First-principles data

compound; space group; method; remark; result
KLu(CO₃)₂; C2/c; PBE0; -; "volume of the unit cell 512.4 Å³; number of formula units Z 4; volume per atom 12.81 Å³"
tin molybdenum oxide (Sn₇MoO₁₆); P1̄; r²SCANh; -; volume of the conventional unit cell (24 atoms) 261.1 Å³
lanthanum magnesium gallium oxide (LaMg₂GaO₅); Pmc2₁; r2SCAN; -; unit-cell volume (Z = 8) 791.3 Å³
HfGeN₂O; Cc; PET-MAD-S 1.6+D3(BJ) (machine-learned potential); -; "cell volume 335.3 Å³; number of atoms in the cell 20"
stronalsite (Na₂SrAl₄Si₄O₁₆); -; r2SCAN; -; "volume of the conventional unit cell 1391 Å³; number of atoms in the cell 108"
indium thallium gallium selenide (InTl₂GaSe₄); P2/m; PET-OMAD-S (machine-learned potential); -; "unit cell volume 201.0 Å³; number of formula units Z 1"
Be₂Pb₃S₃Se₂; R3̄m; PBEsol; -; conventional cell volume (hexagonal axes, 30 atoms) 616.4 Å³
Sr₃Sb₂O₈; R3̄m; PET-OMAD-S (machine-learned potential); -; volume of the unit cell (hexagonal axes, 39 atoms) 608.8 Å³
ordered Ge₀.₂₅Si₀.₇₅O₂; Immm; PET-OMat-S+D3(BJ) (machine-learned potential); -; "volume of the unit cell 199.5 Å³; number of atoms in the cell 24"
Nb6IrAu; Pm-3; r2SCAN; -; "unit cell volume (8 atoms) 139.0 Å³; volume per atom 17.37 Å³"
manganese chloride (MnCl₂); P3̄m1; LDA; not the ground state; "unit cell volume 61.60 Å³; number of formula units Z 1"
Hg2InCl; Cmcm; r²SCAN+rVV10; -; "unit cell volume 427.5 Å³; number of atoms in the cell 16"
nickel beryllium phosphide (Ni₂Be₂P); P3m1; r2SCAN; -; cell volume V (Z = 1) 51.25 Å³
Cu₃AsS₄; Fmm2; r2SCAN; -; volume of the unit cell (32 atoms) 579.0 Å³
WV₂Ge₂Si₄; C2/m; r2SCAN; -; volume of the conventional unit cell (Z = 2) 242.7 Å³
V₅Au intermetallic; Cmmm; r²SCAN+SOC; -; unit cell volume (Z = 2) 165.5 Å³